{"compound": "ZnNi3", "space_group": "Pm-3m, #221", "method": "r²SCAN, at 300 K with vibrations", "vibrationally corrected r²SCAN volume at 300 K [Å^3/atom]": 11.16}